orthorhombic CuAlTiS4 (Imma) by HSE06 hybrid DFT → theoretical band gap 0.3 eV